DFT results

When tetragonal ordered ZrFeIrGa$_{0.5}$Al$_{0.5}$ (P$\bar{4}$m2, No. 115) is calculated with r2SCAN, the maximum local spin magnetic moment μ$_{spin}$ within a sphere is 2.56 μ_B, the average spin splitting in the highest 1 eV of occupied states is 0.107 eV, the average spin splitting within 1 eV above the conduction band minimum is 0.14 eV, the largest transport spin polarization is 15 % and the energy of the lowest competing magnetic order relative to the lowest altermagnetic order is 51 meV per magnetic atom.